Calculations on Ta2CrMn8Al (Cm, monoclinic) with r²SCAN yield a mean Bader basin volume (Ta) of 16.5 Å³, a mean Bader basin volume (Cr) of 13.5 Å³, a mean Bader basin volume (Mn) of 13.7 Å³ and a mean Bader basin volume (Al) of 12.1 Å³.
With r²SCAN, we obtain for Sc13Al2 (P-1, triclinic) a formation energy of 0.0 eV/atom.